Computed values

Compound	Symmetry	System	Theory	Remark	Highest zone-center phonon [cm⁻¹]
cubic NbNi$_{3}$ intermetallic	Pm$\bar{3}$n	-	DFT-PBEsol	without LO-TO splitting	373
orthorhombic hafnium digermanide	Cmcm	-1% uniaxial strain along [001]	DFT (r2SCAN)	without LO-TO splitting	243